First-principles data

r²SCAN run on Er₂Ge₄Nb₃ (Pnma) finished: conventional cell volume (36 atoms) = 668.5 Å³
r²SCAN run on BaNaSb (F4̄3m) finished: conventional cell volume (12 atoms) = 497.1 Å³
GGA-PBEsol run on Au₂GeHgS₄ (I4̄2m) finished: conventional cell volume = 356.3 Å³, number of formula units Z = 2
MACE-MPA-0 (machine-learned potential) run on V2Mn3Al (P4/mmm) finished: conventional cell volume = 73.50 Å³, number of formula units Z = 1, volume per atom = 12.25 Å³